crystal, symmetry, theory, remark, result
NaAg3HfS4, "Ima2, no. 46", PET-MAD-S 1.6 (machine-learned potential), -, unit cell volume (Z = 4) 870.3 Å³
CaZn3SeTe3, "R3m, no. 160", PET-MAD-S 1.6+D3(BJ) (machine-learned potential), -, unit cell volume (hexagonal axes) 712.9 Å³; number of formula units Z 3
Ga3AlP3As, "R3m, no. 160", PBEsol, -, "unit cell volume (hexagonal axes, 24 atoms) 498.8 Å³"
Fe3Pt2Ni, "P4/mmm, no. 123", optPBE-vdW, -, unit cell volume (6 atoms) 79.76 Å³
antiperovskite La3InN, -, PBEsol, -, unit cell volume (5 atoms) 129.9 Å³
RbAu3PI, "P3m1, no. 156", LDA, doubtful: it relaxed to a cell whose proportions differ from the given one's by over 8%, unit cell volume 166.6 Å³; number of formula units Z 1
tetragonal PdS, -, r2SCAN-L, -, unit cell volume 283.0 Å³; number of formula units Z 8; volume per atom 17.69 Å³
AgScSe2, "P212121, no. 19", HSE06, -, unit cell volume (Z = 4) 358.9 Å³